Computed values

Q: What does MACE-MPA-0 (machine-learned potential) give for H<sub>6</sub>NaRuY (F-43m)?
A: The cell volume V is 345.4 Å³, the number of formula units Z is 4 and the volume per atom is 9.593 Å³.

Q: What does r2SCAN give for YPtSi2 (Cmcm)?
A: The unit cell volume (Z = 4) is 288.9 Å³.

Q: What does SevenNet-0 (machine-learned potential) give for B3 BeS?
A: The conventional cell volume (Z = 4) is 115.9 Å³ and the volume per atom is 14.49 Å³.

Task: estimate the HSE06 result for Hg<sub>8</sub>SSe<sub>7</sub> (F-43m).
Answer: cell volume 1857 Å³ and number of formula units Z 4

Q: What does PBEsol give for IO<sub>6</sub>RhSr (P312)?
A: The unit cell volume (9 atoms) is 128.5 Å³.

Task: estimate the PBEsol result for B2 MgAu (Pm-3m).
Answer: unit cell volume (2 atoms) 34.61 Å³

Task: estimate the PBE result for Ge<sub>2</sub>O<sub>8</sub>SiSn (Pm).
Answer: unit-cell volume 119.7 Å³ and number of formula units Z 1

Q: What does r2SCAN give for Ag<sub>2</sub>In<sub>2</sub>Sr (I4/mmm)?
A: The unit-cell volume is 254.3 Å³ and the number of formula units Z is 2.